{"compound": "hexagonal AlCa3Na3P4", "space_group": "P6_3mc", "method": "r2SCAN", "calculated band gap [eV]": 1.55}